DFT results

r2SCAN0 run on Rb₁₆PbHg₇F₃₂ (#123) finished: unit-cell volume (56 atoms) = 1153 Å³
HSE06 run on AlGe₂As (#122) finished: unit-cell volume (Z = 4) = 379.0 Å³
MACE-MPA-0 (machine-learned potential) run on W₂MoSi₆ (#21) finished: unit-cell volume = 241.4 Å³, number of atoms in the cell = 18
EAM (force field) run on face-centered cubic Pt finished: unit-cell volume = 60.24 Å³, number of atoms in the cell = 4, volume per atom = 15.06 Å³